Simulation summary

Fm-3m GeTe(110) on Pca21 ZrO2(110)
functional: r2SCAN+rVV10
interfacial work of separation: 0.78 J/m^2
minimum interfacial distance: 1.88 Å
dipole-induced potential shift at the interface: 1.18 eV

Rb4HgF7 (C2/m, #12)
functional: r²SCAN
cell volume per atom: 20.6 A^3/atom

beta-KBiP2Se6
functional: r2SCAN+rVV10
valence-band separation Ev1 − Ev2: 0.04 eV

Ta2NiGe (P2_1/m, #11)
functional: r²SCAN
main component Vzz of the EFG tensor at Ni: -1.82 ×10²¹ V/m²
Ni-site field-gradient asymmetry parameter: 0.71
magnitude of the Ni quadrupole coupling constant: 7.15 MHz
Ni NQR frequency ν_NQR (highest line): 3.86 MHz
main component Vzz of the EFG tensor at Ge: 1.68 ×10²¹ V/m²
Ge-site field-gradient asymmetry parameter: 0.00

melt-quenched amorphous Ge–Si–Te–S (25 at.% Ge, 18 at.% Si, 39 at.% Te and 18 at.% S)
functional: r2SCAN with HSE06's shift
remark: a learned potential made the glass; this method failed a lab check: Tauc gap, between like materials
calculated Tauc-plot optical bandgap: 0.921 eV

CrFe4Ni (F-43m)
functional: PET-OMat-S (machine-learned potential)
bulk modulus K: 134 GPa

Cs2HgTe (Fm-3m, #225)
functional: r2SCAN+rVV10
net magnetization: 0.00 Bohr magnetons per atom

YRh6Ge3Si (P-6m2, #187)
functional: r²SCAN
germanium 4p occupation number per atom: 2.7
centroid of the occupied Ge 4p PDOS (EF = 0): -4.02 eV
silicon 3p occupation number per atom: 2.6
centroid of the occupied Si 3p PDOS (EF = 0): -4.65 eV

Zr2Fe2RhIrAl2 (P-4m2, #115)
functional: r²SCAN
zirconium 4d occupation number per atom: 3.1
occupied Zr 4d band center relative to the valence band maximum: -3.01 eV
iron 3d occupation number per atom: 7.0
occupied Fe 3d band center relative to the valence band maximum: -1.36 eV
rhodium 4d occupation number per atom: 8.3
occupied Rh 4d band center relative to the valence band maximum: -3.36 eV

Gd3MnAlS7 (P63)
functional: r²SCAN
mean Gd spin magnetic moment apportioned from the total spin: 6.99 Bohr magnetons
mean Mn spin magnetic moment apportioned from the total spin: 4.76 Bohr magnetons

BiTaO4 (Pnna), interstitial Bi
functional: r2SCAN with HSE06 band edges
remark: further charges may be stable
charge-state transition level (5+/4+) under the CBM: 3.67 eV
charge-state transition level (4+/3+) referenced to the VBM: 0.92 eV
charge-state transition level (4+/3+) under the CBM: 3.54 eV
charge-state transition level (3+/+) referenced to the VBM: 3.01 eV
charge-state transition level (3+/+) under the CBM: 1.44 eV

C6H2B2Cl2O4 (P-1, #2)
functional: rVV10
ΔEf: -0.86 eV per atom